Computed values

Calculations on a (001) slab of tetragonal praseodymium molybdenum nitride (Pr3Mo2N6) (I4/mmm, no. 139) with r2SCAN meta-GGA yield a work function of 1.89 eV.

Calculations on a (101) slab of orthorhombic silver platinum gallium oxide (AgPtGaO4) (Imma, no. 74) (terminated by half a plane of Ga over Ag) with r2SCAN meta-GGA yield a work function of 5.36 eV.

Calculations on a (001) slab of orthorhombic Sr3Ag4In4 intermetallic (Immm, no. 71) (terminated by Ag over 2 In) with r2SCAN meta-GGA yield a work function of 3.88 eV.

Calculations on a (110) slab of cubic yttrium palladium phosphide (Y3Pd20P6) (Fm-3m, no. 225) (terminated by Pd over Pd2P2, 4 Pd and Y3Pd6P2) with r2SCAN meta-GGA yield a work function of 4.74 eV.

Calculations on a (111) slab of cubic copper chromium selenide (CuCr2Se4) (Fd-3m, no. 227) (terminated by half a plane of Cr over Cu) with r2SCAN meta-GGA yield a work function of 4.83 eV.

Calculations on a (201) slab of monoclinic hafnium titanium nitride (HfTi4N4) (C2/m, no. 12) with r2SCAN meta-GGA yield a work function of 3.05 eV.

Calculations on a (11-21) slab of hexagonal YMgIn intermetallic (P-62m, no. 189) (terminated by 2 In over 2 Y) with r2SCAN meta-GGA yield a work function of 3.96 eV.

With r2SCAN meta-GGA, we obtain for the (0001) surface of ErMn2 (P63/mmc) (ending in half a plane of Mn over Er) a work function of 2.94 eV.

Calculations on a (10-11) slab of rhombohedral yttrium cobalt boride (YCo12B6) (R-3m, no. 166) (terminated by half a plane of Y over 2 Co) with r2SCAN meta-GGA yield a work function of 4.01 eV.

With r2SCAN meta-GGA, we obtain for a (100) slab of orthorhombic strontium nickel silicide (SrNi2Si) (Pmmn, no. 59) (d_slab = 4.0 Å) a work function of 3.31 eV.

With BEEF-vdW, we obtain for a (110)-oriented FeB-type zirconium monogermanide surface (d_slab = 6.8 Å) a work function of 3.84 eV.

Calculations on a (131) slab of orthorhombic Zr5Bi intermetallic (Cmmm, no. 65) with r2SCAN meta-GGA yield a work function of 3.88 eV.